K2NaMgF6 (space group Fm-3m)
functional: DFT (r2SCAN)
imaginary part of the interband dielectric function at 0.5 eV: 2.1
imaginary part of the interband dielectric function at 0.75 eV: 0.98
imaginary part of the interband dielectric function at 1 eV: 0.38
imaginary part of the interband dielectric function at 1.25 eV: 0.05
imaginary part of the interband dielectric function at 1.5 eV: 0.49
imaginary part of the interband dielectric function at 2 eV: 0.11

BaSr5O6 (space group C2/m), at 300 K
functional: DFT (r2SCAN)
cubic anharmonic force as a percentage of the harmonic force at classical thermal displacements: 16
percent 4-phonon contribution to τ⁻¹ of heat-carrying phonons: 8

LiInPaCl6 (space group P-31c)
functional: r2SCAN+rVV10
number of electrons in occupied 5s states per In atom: 1.9
occupied In 5s band centre relative to the VBM: -3.11 eV
number of electrons in occupied 5p states per In atom: 0.7
number of electrons in occupied 6d states per Pa atom: 2.1
number of electrons in occupied 5f states per Pa atom: 1.8
occupied Pa 5f band centre relative to the VBM: -1.56 eV

Ta2NbW3Mo6 (space group Immm), (011) surface, ending in half a plane of Nb over Mo
functional: DFT (r2SCAN)
half the trace of the surface stress tensor (tensile positive): 3.0 N/m